Simulation summary

| crystal | space group | method | spin polarisation of the current, negative for the minority spin [%] | lowest plasma frequency of any direction [eV] | highest plasma frequency of any direction [eV] | resistivity times mean free path [10⁻¹⁶ Ω m²] | resistivity times mean free path, along the best axis [10⁻¹⁶ Ω m²] | resistivity times mean free path, along the worst axis [10⁻¹⁶ Ω m²] |
|---|---|---|---|---|---|---|---|---|
| Sc4SiN3 | No. 194 | DFT (r2SCAN) | 0.00 | 1.56 | 3.95 | 28.5 | 20.8 | 109.1 |
| SrNi2Ge | R-3m | DFT (r2SCAN) | 0.00 | 1.71 | 6.53 | 11.0 | 7.6 | 87.4 |